Simulation summary

Ho9CSb5O4 in P4/n
functional: DFT-r2SCAN
5p orbital population per Sb atom (occupied states): 3.9
occupied Sb 5p band center relative to the Fermi level: -2.27 eV
2p orbital population per O atom (occupied states): 4.9
occupied O 2p band center relative to the Fermi level: -5.23 eV